Simulation summary

| Formula | Symmetry | Theory | Result | experiment |
|---|---|---|---|---|
| Yb2(C3H2O6)3·6H2O | R32 | r2SCAN+rVV10 | site moments (Yb) 0.96 μB | - |
| BaIrO3 | R-3m | r²SCAN | shear modulus 41.2 GPa; Young's modulus 111 GPa; Poisson ratio 0.35; density 8.94 g/cm³; hydrostatic bulk modulus 119 GPa; universal anisotropy index 0.47 | BaIrO3 (5H, C2/m): density 9.08 g/cm³ (crystallographic density) |
| magnesium hydride (101) grown on calcium orthogermanate (100) | - | r2SCAN+rVV10 | work of separation 0.642 J/m²; shortest distance across 2.04 Å; interface dipole 2.26 eV | - |
| tetragonal Ba$_{2}$PtAg$_{3}$In$_{4}$ | No. 115 | r²SCAN | reflectance (450 nm) 54 %; reflectance (550 nm) 65 %; reflectance (633 nm) 68 %; reflectance (650 nm) 69 % | - |